DFT results

r2SCAN+rVV10 run on KFe2TaSe4 (Cm, #8) finished: volume of the unit cell = 458.4 Å³, number of atoms in the cell = 16
r²SCAN run on Ba3AlO4F (Pnma, #62) finished: volume of the unit cell (Z = 4) = 616.7 Å³, volume per atom = 17.13 Å³
PBE+D3 run on Fe2(SeO3)3 (P6_3/m, #176) (remark: D3 may have made this false) finished: volume of the unit cell = 401.5 Å³, number of formula units Z = 2, volume per atom = 14.34 Å³
SevenNet-0+D3(BJ) (machine-learned potential) run on Ag2Si2O5 (P2) finished: volume of the unit cell (Z = 2) = 263.0 Å³
GGA-PBE run on Li4AgI5 (I-4, #82) finished: volume of the unit cell (20 atoms) = 678.6 Å³, volume per atom = 33.93 Å³
MS1 run on Ta6NiPt (Pm-3) finished: volume of the unit cell = 131.6 Å³, number of formula units Z = 1
SevenNet-0 (machine-learned potential) run on Fe6Pt5Ni (Immm, #71) finished: volume of the unit cell (Z = 2) = 323.3 Å³
GGA-PBEsol run on Cu2ClBr (Pmc21) finished: volume of the unit cell = 161.2 Å³, number of formula units Z = 2
r²SCAN run on Mg2SeTe (R-3m, #166) finished: volume of the unit cell (hexagonal axes) = 280.3 Å³, number of formula units Z = 3
r²SCAN run on Ta4C2AsP (P-6m2, #187) finished: volume of the unit cell (Z = 1) = 110.6 Å³
r2SCAN+rVV10 run on Hg3HfSe2Cl6 (P2_1/c, #14) finished: volume of the unit cell = 643.2 Å³, number of atoms in the cell = 24
optB88-vdW run on layered perovskite Sr2TiO4 finished: volume of the unit cell (14 atoms) = 191.8 Å³
BLYP run on Nb2VAu2 (I4/mmm) finished: volume of the unit cell (10 atoms) = 179.2 Å³
SCAN run on ErSi (Cmcm) finished: volume of the unit cell (Z = 4) = 164.1 Å³
r²SCAN run on WRe6Ir (P-6m2, #187) finished: volume of the unit cell = 118.0 Å³, number of atoms in the cell = 8, volume per atom = 14.75 Å³
GGA-PBEsol run on BaCa3Zr2Ti2O12 (R3m) finished: volume of the unit cell (hexagonal axes) = 778.3 Å³, number of formula units Z = 3, volume per atom = 12.97 Å³
HSE03 run on YCo2NiGa4 (R-3m) finished: volume of the unit cell (hexagonal axes, 24 atoms) = 357.8 Å³
r²SCAN run on SrZnGa2S5 (Cm, #8) finished: volume of the unit cell (Z = 4) = 830.9 Å³, volume per atom = 23.08 Å³
r²SCAN run on Y2AgGa (Fm-3m) finished: volume of the unit cell = 375.2 Å³, number of atoms in the cell = 16
PET-MAD-S 1.6 (machine-learned potential) run on TlAuAs2 (P4/mmm, #123) finished: volume of the unit cell (Z = 1) = 92.76 Å³
r2SCAN+rVV10 run on CsBaSb (P-62m, #189) finished: volume of the unit cell = 417.5 Å³, number of formula units Z = 3, volume per atom = 46.39 Å³
r²SCAN run on Zr2PdSb3 (P-4m2, #115) finished: volume of the unit cell (6 atoms) = 135.1 Å³, volume per atom = 22.52 Å³
optB88-vdW run on YHf2N3 (I4/mmm, #139) finished: volume of the unit cell (Z = 2) = 150.1 Å³
PET-OMAD-S (machine-learned potential) run on Ag2HgZrSTe3 (Cm, #8) finished: volume of the unit cell = 482.0 Å³, number of atoms in the cell = 16